Calculated properties

Co1 Cr2 Ga1 (P4mm, no. 99) / DFT-r2SCAN / unit cell volume (Z = 2): 100.2 Å³
r-BS / r2SCAN+rVV10 / unit cell volume (hexagonal axes, 12 atoms): 164.8 Å³
B1 C2 K1 O6 (C2, no. 5) / DFT-r2SCAN / unit cell volume (Z = 2): 241.6 Å³ / volume per atom: 12.08 Å³
spinel Sn₃N₄ / DFT-PBEsol / unit cell volume (Z = 8): 738.1 Å³
Mo1 P1 (Pnma, no. 62) / MS1 / unit cell volume (8 atoms): 115.3 Å³
Ca3 Hf2 N6 Ta1 (C2/m, no. 12) / DFT-r2SCAN / unit cell volume: 303.0 Å³ / number of atoms in the cell: 24
Zr2Be2Pb (P4/mbm) / DFT-r2SCAN / unit cell volume (10 atoms): 170.6 Å³ / volume per atom: 17.06 Å³
Ge2 Hf1 O8 V1 (C222, no. 21) / DFT-PBE / unit cell volume (Z = 2): 284.4 Å³